Task: estimate the DFT (r2SCAN) result for tetragonal HoRh2Si2 in I4/mmm, tetragonal.
Answer: modulus of elasticity in shear 96.8 GPa, Young's modulus E 244 GPa, Poisson's coefficient ν 0.26, ρ 8.82 g/cm^3, modulus of hydrostatic compression 169 GPa and A^U 0.23

Q: What does DFT (r2SCAN) give for LaAl in Pm-3m?
A: The modulus of elasticity in shear is 32 GPa and the Young's modulus E is 79 GPa.

Task: estimate the DFT (r2SCAN) result for ScZr3Zn8 in P3m1.
Answer: modulus of elasticity in shear 66.3 GPa, Young's modulus E 165 GPa, Poisson's coefficient ν 0.24, ρ 7.02 g/cm^3, modulus of hydrostatic compression 106 GPa and A^U 0.00

Task: estimate the r2SCAN+rVV10 result for tetragonal SrInAlTe4 in P4/nbm, tetragonal.
Answer: modulus of elasticity in shear 15.7 GPa, Young's modulus E 39.5 GPa, Poisson's coefficient ν 0.25, ρ 5.04 g/cm^3, modulus of hydrostatic compression 26.4 GPa and A^U 0.33

Task: estimate the DFT (r2SCAN) result for orthorhombic LaScNi2Si4 in Amm2, orthorhombic.
Answer: modulus of elasticity in shear 64.1 GPa, Young's modulus E 164 GPa, Poisson's coefficient ν 0.28, ρ 5.24 g/cm^3, modulus of hydrostatic compression 124 GPa and A^U 0.20

Q: What does r2SCAN+rVV10 give for monoclinic BiScSe3 in P21/m, monoclinic?
A: The modulus of elasticity in shear is 19.7 GPa, the Young's modulus E is 50.3 GPa, the Poisson's coefficient ν is 0.28, the ρ is 5.95 g/cm^3, the modulus of hydrostatic compression is 34.6 GPa and the A^U is 1.1.

Task: estimate the r2SCAN+rVV10 result for orthorhombic HfBi in Cmcm, orthorhombic.
Answer: modulus of elasticity in shear 57 GPa and Young's modulus E 143 GPa

Task: estimate the r2SCAN+rVV10 result for Mg3In2S6 in P3m1.
Answer: modulus of elasticity in shear 14.6 GPa, Young's modulus E 40.7 GPa, Poisson's coefficient ν 0.40, ρ 3.25 g/cm^3, modulus of hydrostatic compression 64.7 GPa and A^U 0.22